Simulation summary

We ran r²SCAN+rVV10 on NpOI (#129) and found that its sizes of spin moments (with spin-orbit coupling, Np) is 3.20 μB.